Crystal & Space group & System & Method & Remark & Result \\
\hline
alpha-quartz silica & - & substitutional aluminum impurity at the silicon site neighboring a substitutional fluorine impurity at the oxygen site & PBE0 & - & (+/0) donor level above the valence band 0.46 eV; (0/2-) transition level above the valence band 7.12 eV \\
monoclinic ordered Ca$_{3}$BiAs$_{0.5}$P$_{0.5}$ & P2$_{1}$/c, monoclinic & arsenic vacancy & r2SCAN+rVV10 with HSE06 band edges & - & (2+/+) double donor level above the valence band 0.68 eV; (2+/+) double donor level below the conduction band 0.69 eV; (+/0) donor level above the valence band 1.36 eV; donor ionization energy (+/0) 0.01 eV \\
orthorhombic Rb$_{4}$Mg$_{3}$H$_{10}$ (rubidium magnesium hydride) & Cmce, orthorhombic & substitutional zinc impurity at the magnesium site, site 4a at 0 0 0 & r2SCAN with HSE06 band edges & - & (2+/0) transition level above the valence band 1.74 eV; (2+/0) transition level below the conduction band 2.73 eV \\
monoclinic AgGeSiP$_{3}$ & Cm, monoclinic & hydrogen interstitial & r2SCAN with HSE06 band edges & further charges may be stable & (+/-) transition level above the valence band 0.20 eV; (+/-) transition level below the conduction band 0.11 eV \\
cubic IrPS & P2$_{1}$3, cubic & sulfur vacancy & DD-RSH-CAM & - & (-/2-) double acceptor level above the valence band 2.40 eV; (-/2-) double acceptor level below the conduction band 0.12 eV \\
stillwellite-type LaSiBO$_{5}$ & P3$_{1}$, trigonal & silicon vacancy & r2SCAN with HSE06 band edges & - & (2+/0) transition level above the valence band 1.24 eV; (2+/0) transition level below the conduction band 5.94 eV; acceptor ionization energy (0/-) 2.28 eV; (0/-) acceptor level below the conduction band 4.89 eV \\
rhombohedral MgB$_{9}$N & R$\bar{3}$m, rhombohedral & magnesium vacancy & r2SCAN with HSE06 band edges & further charges may be stable & (-/2-) double acceptor level above the valence band 1.06 eV; (-/2-) double acceptor level below the conduction band 1.31 eV \\
cubic hafnium(IV) nitride & - & substitutional sulfur impurity at the nitrogen site & HSE06 & - & (+/0) donor level above the valence band 1.95 eV; donor ionization energy (+/0) 0.00 eV \\
rhombohedral AuOF & R$\bar{3}$, rhombohedral & oxygen vacancy & DD-RSH-CAM & further charges may be stable & acceptor ionization energy (0/-) 3.91 eV; (0/-) acceptor level below the conduction band 1.29 eV \\
trigonal BiGaTeO$_{6}$ & P312, trigonal & oxygen vacancy & DD-RSH-CAM & further charges may be stable & (2+/0) transition level above the valence band 1.94 eV; (2+/0) transition level below the conduction band 2.49 eV \\
monoclinic AgIr(SO$_{4}$)$_{2}$ & C2/m, monoclinic & iridium vacancy & r2SCAN with HSE06 band edges & further charges may be stable & (2-/3-) triple acceptor level above the valence band 1.87 eV; (2-/3-) triple acceptor level below the conduction band 1.76 eV \\
triclinic Sr$_{2}$Sc$_{2}$(B$_{2}$O$_{5}$)(BO$_{3}$)$_{2}$ & P$\bar{1}$, triclinic & substitutional beryllium impurity at the boron site, site 2i at 0.15 0.84 0.9 & HSE06 & - & (+/-) transition level above the valence band 0.95 eV; (+/-) transition level below the conduction band 5.51 eV \\